PET-MAD-S 1.6 (machine-learned potential) gives Sr$_2$PdGe in Amm2, no. 38 a lowest q = 0 optical phonon frequency ν$_{opt}$ (minus sign if imaginary) of 62.04 cm^-1.

HSE06 hybrid DFT gives In$_3$BN$_2$P$_2$ in P$\bar{4}$m2, no. 115 (+1.5% (001) biaxial strain) a lowest q = 0 optical phonon frequency ν$_{opt}$ (minus sign if imaginary) of 78.86 cm^-1.

r2SCAN meta-GGA predicts that Mg$_6$NiPtPd$_4$ in I4/mmm, no. 139 (+0.8% axial strain in the [001] direction) has a lowest q = 0 optical phonon frequency ν$_{opt}$ (minus sign if imaginary) of 82.50 cm^-1.

r2SCAN meta-GGA predicts that MgY$_3$C in Pm$\bar{3}$m, no. 221 has a lowest q = 0 optical phonon frequency ν$_{opt}$ (minus sign if imaginary) of 108.3 cm^-1.

HISS gives Co3Ni in Pm-3m (at 3 GPa) a lowest q = 0 optical phonon frequency ν$_{opt}$ (minus sign if imaginary) of 212.0 cm^-1.

PET-OMAD-S (machine-learned potential) gives Hg4S3Te in R3m (on the lattice of Cd4S3Te) a lowest q = 0 optical phonon frequency ν$_{opt}$ (minus sign if imaginary) of 12.73 cm^-1.

PET-OMat-S (machine-learned potential) predicts that Pb$_7$SnS$_8$ in P4/mmm, no. 123 has a lowest q = 0 optical phonon frequency ν$_{opt}$ (minus sign if imaginary) of -98.53 cm^-1.

DFT (PBEsol) gives InGa$_2$AlAs$_4$ in I$\bar{4}$2m, no. 121 a lowest q = 0 optical phonon frequency ν$_{opt}$ (minus sign if imaginary) of 65.39 cm^-1.